Calculated properties

Within r²SCAN+U, CaNiO(AsO4) in P2_12_12_1 is found to have an average Bader volume per Ca atom of 12.0 Å3, an average Bader volume per Ni atom of 7.6 Å3, an average Bader volume per As atom of 7.4 Å3 and an average Bader volume per O atom of 13.4 Å3. Within r²SCAN+U, ZnCrSnF6 in Cc is found to have an average Bader volume per Zn atom of 9.9 Å3, an average Bader volume per Cr atom of 12.5 Å3, an average Bader volume per Sn atom of 22.2 Å3 and an average Bader volume per F atom of 15.5 Å3. Within r2SCAN, Mg6Pd3Ga in Cmc2_1 is found to have an average Bader volume per Mg atom of 7.1 Å3, an average Bader volume per Pd atom of 34.9 Å3 and an average Bader volume per Ga atom of 31.6 Å3. CdSn4(PO4)6 in R-3 was studied in r2SCAN, where its average Bader volume per Cd atom equals 16.4 Å3, its average Bader volume per Sn atom equals 9.4 Å3, its average Bader volume per P atom equals 2.7 Å3 and its average Bader volume per O atom equals 15.8 Å3.